Calculated properties

| Crystal | Space group | System | Functional | Remark | Result |
|---|---|---|---|---|---|
| ScRh3Al2 | P-3m1 | - | DFT (r2SCAN) | - | enthalpy of formation -1.16 eV/atom |
| AgInSnTe4 | I-4 | - | r2SCAN and r2SCAN+rVV10 | signs depend on the cell's orientation | electronic part of the linear electro-optic coefficient r41 -7.23 pm/V; electronic part of the linear electro-optic coefficient r63 -7.36 pm/V; electronic part of the linear electro-optic coefficient r51 3.66 pm/V; electronic part of the linear electro-optic coefficient r13 3.72 pm/V |
| Cs2CuMnCl6 | P4/nmm | - | r2SCAN+U+rVV10 | - | 298 K rms displacement ⟨u_c²⟩^(1/2) of cesium atoms 0.138 angstrom; u_rms of Cs perpendicular to c at 298 K 0.127 angstrom; 298 K rms displacement ⟨u_c²⟩^(1/2) of copper atoms 0.183 angstrom; u_rms of Cu perpendicular to c at 298 K 0.095 angstrom; 298 K rms displacement ⟨u_c²⟩^(1/2) of manganese atoms 0.106 angstrom; u_rms of Mn perpendicular to c at 298 K 0.114 angstrom |
| Ti3V2O9 | C2/c | calculated at 300 K | r2SCAN+U | - | lattice thermal conductivity along the a axis within a single 100 nm grain 4.3 W/mK; lattice thermal conductivity along the b axis within a single 100 nm grain 4.7 W/mK; lattice thermal conductivity along the c axis within a single 100 nm grain 5.0 W/mK |
| KSiON | Ima2 | - | diffusion Monte Carlo on cohesion (with LDA's fixed nodes) | - | cohesive energy E_coh from diffusion quantum Monte Carlo 5.16 eV/atom |
| Ca3Y3Pt4 | Amm2 | - | DFT (r2SCAN) | - | Re(ε) at 633 nm -4.6; ε2 at 633 nm 12 |
| CdPdTeO6 | P-31c | - | DFT (r2SCAN) | - | ab-plane hole mass 4.6 m0; hole effective mass along the c axis 2.4 m0 |
| (001)-oriented Sc5S2 surface | C2/c | film thickness 15.5 Å | r2SCAN+D3(BJ)-ATM | - | calculated Eg 0.00 eV |